First-principles data

dilithium cyanamide [I4/mmm], Cd_Li center, in the growth that favours it most
functional: r2SCAN with HSE06 band edges
defect formation energy of the +1 charge state for EF at the valence band edge: 0.24 eV
defect formation energy of the 0 charge state for EF at the valence band edge: 3.54 eV
defect formation energy of the -1 charge state for EF at the valence band edge: 6.39 eV

MgInAlTe₄ [I-4], V_Te center, in the growth that favours it most
functional: r2SCAN+rVV10 with HSE06 band edges
defect formation energy of the +2 charge state for EF at the valence band edge: 0.94 eV
defect formation energy of the +1 charge state for EF at the valence band edge: 2.13 eV
defect formation energy of the 0 charge state for EF at the valence band edge: 2.09 eV

Ag₄CdSi₂S₇ [Cc], Al_Si center, site 4a at 0.35 0.33 0.79, in the growth that favours it most
functional: r2SCAN with HSE06 band edges
defect formation energy of the +1 charge state for EF at the valence band edge: 1.45 eV
defect formation energy of the 0 charge state for EF at the valence band edge: 0.97 eV
defect formation energy of the -1 charge state for EF at the valence band edge: 1.15 eV

calcium zinc oxysulfide [P6₃mc], F_S center, in the growth that favours it most
functional: r2SCAN with HSE06 band edges
remark: further charges may be stable
defect formation energy of the +1 charge state for EF at the valence band edge: -0.43 eV
defect formation energy of the 0 charge state for EF at the valence band edge: 2.50 eV
defect formation energy of the -1 charge state for EF at the valence band edge: 4.56 eV

Mg₆SnO₈ [Fm-3m], Mgᵢ center, in the growth that favours it most
functional: r2SCAN with HSE06 band edges
remark: further charges may be stable; The perfect crystal gains by a distortion that a defect or a carrier set off in another calculation, so it is probably unstable at 0 K, and these numbers are for the undistorted form
defect formation energy of the +2 charge state for EF at the valence band edge: -6.55 eV
defect formation energy of the +1 charge state for EF at the valence band edge: -1.10 eV

zinc-blende gallium monophosphide [F-43m], N_P center, in the growth that favours it most
functional: r2SCAN with HSE06 band edges
remark: further charges may be stable
defect formation energy of the 0 charge state for EF at the valence band edge: 1.33 eV
defect formation energy of the -2 charge state for EF at the valence band edge: 6.20 eV

Y₃Au₃Bi₄ [I-43d], Biᵢ center, in the growth that favours it most
functional: r2SCAN+rVV10 with HSE06 band edges
remark: further charges may be stable
defect formation energy of the +5 charge state for EF at the valence band edge: 1.93 eV
defect formation energy of the +4 charge state for EF at the valence band edge: 1.76 eV
defect formation energy of the +3 charge state for EF at the valence band edge: 1.55 eV
defect formation energy of the +2 charge state for EF at the valence band edge: 1.99 eV
defect formation energy of the +1 charge state for EF at the valence band edge: 2.23 eV
defect formation energy of the 0 charge state for EF at the valence band edge: 2.98 eV

V₂Te₂O₉ [P2₁/c], C_O center, site 4e at 0.19 0.64 0.95, in the growth that favours it most
functional: r2SCAN with HSE06 band edges
remark: further charges may be stable
defect formation energy of the +1 charge state for EF at the valence band edge: 3.80 eV
defect formation energy of the 0 charge state for EF at the valence band edge: 6.87 eV
defect formation energy of the -1 charge state for EF at the valence band edge: 9.43 eV